Computed values

Calculations on Mn2SrAs2 (P-3m1) with DFT (r2SCAN) yield a net moment of 0.0 μB/atom.

With DFT (r2SCAN), we obtain for ordered Mg0.5Zn1.5Hf (P4/mmm) an energy of formation of -0.2 eV/atom.

With PBEsol+D3(BJ), we obtain for Mg2Ge3 (Pnnm) a density of states within about 0.2 eV of the Fermi level of 0.338 states/eV per atom.

Calculations on an amorphous Si0.7Al0.3O1.13N0.48 gate dielectric on 4H-SiC with DFT (r2SCAN) (remark: a learned potential made the glass) yield an insulator density of 2.46 g/cm³ and an insulator's optical permittivity of 2.62.

With r²SCAN+rVV10, we obtain for C7H3NO4Zn (Pna21) an energy above hull of 210 meV/atom, a cohesive energy of 5.48 eV/atom and a density of 2.22 g/cm³.

With r²SCAN+rVV10, we obtain for Nb2CuS6 (C2/m) a mean Bader basin volume (Cu) of 12.5 Å³, a mean Bader basin volume (Nb) of 11.8 Å³ and a mean Bader basin volume (S) of 23.0 Å³.

Calculations on Sr6Sb2AsP (P21/c) with r²SCAN+rVV10 yield a bulk modulus of 35 GPa.

With EV93, we obtain for Zn6HfY5 (Immm) a density of states within about 0.4 eV of the Fermi level of 0.822 states/eV per atom.

With WC, we obtain for the (001) surface of NbW2Mo8 (C2/m) (11.9 Å film) a work function of 3.7 eV.

With r²SCAN+rVV10 with HSE06 band edges, we obtain for the V(Ga) defect in chalcopyrite copper gallium telluride (I-42d) (remark: further charges may be stable) a transition level above valence band (0/-1) of 0.03 eV, a transition level above valence band (-1/-2) of 0.31 eV, a transition level below conduction band (-1/-2) of 1.08 eV, a transition level above valence band (-2/-3) of 0.63 eV and a transition level below conduction band (-2/-3) of 0.77 eV.

Calculations on α-lithium oxide with HSEsol yield a computed least direct gap of 7.29 eV.

Calculations on C8H8Cu2N8 (P21/c) with r²SCAN+rVV10 yield an elastic constant (C46) of -0.9 GPa.